| Compound | Symmetry | Method | Result |
|---|---|---|---|
| tetragonal Al$_2$Cu$_2$Ti | I4/mmm | MACE-MPA-0 (machine-learned potential) | unit-cell volume (10 atoms) 140.4 Å³ |
| Bi2RuFeO6 | R3 | MACE-MPA-0 (machine-learned potential) | unit-cell volume (hexagonal axes) 390.1 Å³; number of formula units Z 3 |
| orthorhombic SnGaKSe$_4$ | I222 | PBE0 | unit-cell volume (Z = 2) 461.2 Å³ |
| SrNpAs2 | R-3m | r²SCAN+rVV10 | unit-cell volume (hexagonal axes, 12 atoms) 333.5 Å³ |
| monoclinic Sn$_2$K$_2$S$_5$ | C2/c | LAK | unit-cell volume (36 atoms) 977.4 Å³ |
| trigonal ordered Al$_{0.5}$Ga$_{0.5}$N | P3m1 | DFT (r2SCAN) | unit-cell volume (12 atoms) 131.1 Å³ |
| tetragonal diiron boride (Fe$_2$B) | I4/mcm | PET-OMat-S (machine-learned potential) | unit-cell volume 108.3 Å³; number of atoms in the cell 12 |
| TaNbS2 | P-31m | PET-OMat-S (machine-learned potential) | unit-cell volume (12 atoms) 186.1 Å³ |